Bi2InSe4 [R-3m] by Meep, on r2SCAN+rVV10 -> extinction ratio of the wire grid at 193 nm 7.0 dB, wire-grid transmittance T at λ = 193 nm 21 %
h-yttrium indate by Meep, on r2SCAN with the gap of HSE06 -> extinction ratio of the wire grid at 193 nm 10.3 dB, wire-grid transmittance T at λ = 193 nm 55 %
Bi3PbNa4 [Pmma, No. 51] by Meep, on r2SCAN+rVV10 -> extinction ratio of the wire grid at 193 nm 9.5 dB, wire-grid transmittance T at λ = 193 nm 26 %
InSb3O6 [P21/c, No. 14] by Meep, on r2SCAN+rVV10 with the gap of HSE06 -> extinction ratio of the wire grid at 193 nm 48.2 dB, wire-grid transmittance T at λ = 193 nm 28 %
Nb4SiC3 MAX phase by Meep, on r2SCAN+rVV10 -> extinction ratio of the wire grid at 193 nm 26.0 dB, wire-grid transmittance T at λ = 193 nm 31 %
β-copper(II) orthovanadate by Meep, on r2SCAN+U with the gap of HSE06 -> extinction ratio of the wire grid at 193 nm 37.4 dB, wire-grid transmittance T at λ = 193 nm 25 %
SbOCl [R-3], gap: G0W0, wavelength: 193, period: 100, width: 30, height: 150 by Meep, on r2SCAN+rVV10 with the gap of G0W0 from r2SCAN -> extinction ratio of the wire grid at 193 nm 32.7 dB, wire-grid transmittance T at λ = 193 nm 20 %